| Formula | Space group | Method | Conventional cell volume [Å³] | Number of formula units Z |
|---|---|---|---|---|
| AlMgNi2 | #123 | MACE-MPA-0 (machine-learned potential) | 52.04 | 1 |